Compound  Symmetry  Theory  Remark  Energy relative to the composition-weighted average of Nb₂WZn and Ta₂WZn in their P4/mmm forms [meV per atom]
TaNbWZn  I4/mmm  WC  doubtful: it includes the strain energy of another functional's geometry  0.116